First-principles data

Task: estimate the r²SCAN result for Ni4IrPt5 [P4/mmm].
Answer: average atomic basin volume of nickel from Bader analysis 9.9 Å³, average atomic basin volume of iridium from Bader analysis 14.6 Å³ and average atomic basin volume of platinum from Bader analysis 16.1 Å³

Task: estimate the r²SCAN result for Y2AuGa [P4/mmm].
Answer: average atomic basin volume of yttrium from Bader analysis 16.4 Å³, average atomic basin volume of gold from Bader analysis 30.3 Å³ and average atomic basin volume of gallium from Bader analysis 28.9 Å³

Task: estimate the r²SCAN result for Li5Ce5Si4N12 [P-4b2].
Answer: average atomic basin volume of lithium from Bader analysis 3.3 Å³, average atomic basin volume of cerium from Bader analysis 18.9 Å³, average atomic basin volume of silicon from Bader analysis 3.3 Å³ and average atomic basin volume of nitrogen from Bader analysis 17.3 Å³

Task: estimate the r²SCAN result for TbCuPb [P63mc].
Answer: average atomic basin volume of terbium from Bader analysis 18.3 Å³, average atomic basin volume of copper from Bader analysis 18.3 Å³ and average atomic basin volume of lead from Bader analysis 30.6 Å³

Q: What does r²SCAN give for Sc4MgCu2Ag [R-3m]?
A: The average atomic basin volume of scandium from Bader analysis is 13.0 Å³, the average atomic basin volume of magnesium from Bader analysis is 9.9 Å³, the average atomic basin volume of copper from Bader analysis is 31.1 Å³ and the average atomic basin volume of silver from Bader analysis is 28.8 Å³.

Q: What does r²SCAN give for BaNb2O4 [Pbcm]?
A: The average atomic basin volume of barium from Bader analysis is 25.8 Å³, the average atomic basin volume of niobium from Bader analysis is 11.5 Å³ and the average atomic basin volume of oxygen from Bader analysis is 12.8 Å³.

Task: estimate the r²SCAN result for Ag2GaSe2S [Cc].
Answer: average atomic basin volume of silver from Bader analysis 22.3 Å³, average atomic basin volume of gallium from Bader analysis 14.3 Å³, average atomic basin volume of selenium from Bader analysis 30.2 Å³ and average atomic basin volume of sulfur from Bader analysis 25.7 Å³

Q: What does r2SCAN+U give for CrTa2O5N [P1]?
A: The average atomic basin volume of chromium from Bader analysis is 7.9 Å³, the average atomic basin volume of tantalum from Bader analysis is 9.2 Å³, the average atomic basin volume of oxygen from Bader analysis is 12.3 Å³ and the average atomic basin volume of nitrogen from Bader analysis is 13.1 Å³.

Task: estimate the r2SCAN+U+rVV10 result for CuAl2(SeO3)4 [P21/c].
Answer: average atomic basin volume of copper from Bader analysis 10.2 Å³, average atomic basin volume of aluminum from Bader analysis 3.2 Å³, average atomic basin volume of selenium from Bader analysis 15.7 Å³ and average atomic basin volume of oxygen from Bader analysis 14.0 Å³

Task: estimate the r²SCAN result for Cu2ZnSiSe2S2 [Fmm2].
Answer: average atomic basin volume of copper from Bader analysis 14.2 Å³, average atomic basin volume of zinc from Bader analysis 13.9 Å³, average atomic basin volume of silicon from Bader analysis 7.6 Å³, average atomic basin volume of selenium from Bader analysis 28.1 Å³ and average atomic basin volume of sulfur from Bader analysis 24.7 Å³

Q: What does r²SCAN give for V6MoMn5 [Immm]?
A: The average atomic basin volume of vanadium from Bader analysis is 11.4 Å³, the average atomic basin volume of molybdenum from Bader analysis is 18.3 Å³ and the average atomic basin volume of manganese from Bader analysis is 14.8 Å³.

Task: estimate the r2SCAN+rVV10 result for C7H6INO4S [P21/c].
Answer: average atomic basin volume of carbon from Bader analysis 10.2 Å³, average atomic basin volume of hydrogen from Bader analysis 4.7 Å³, average atomic basin volume of oxygen from Bader analysis 18.1 Å³, average atomic basin volume of nitrogen from Bader analysis 13.2 Å³, average atomic basin volume of sulfur from Bader analysis 5.9 Å³ and average atomic basin volume of iodine from Bader analysis 40.5 Å³